Simulation summary

| Crystal | Symmetry | Functional | Result |
|---|---|---|---|
| CNbTi | #156 | PBEsol | volume of the unit cell (Z = 1) 39.88 Å³ |
| Mo2TaW | #35 | r²SCAN | conventional cell volume (8 atoms) 129.7 Å³; volume per atom 16.21 Å³ |
| AgBeSi3P5 | P1 | HSEsol | unit cell volume 178.2 Å³; number of formula units Z 1 |
| Ce2NiSi3 | #187 | MACE-MPA-0 (machine-learned potential) | cell volume V 116.5 Å³; number of formula units Z 1 |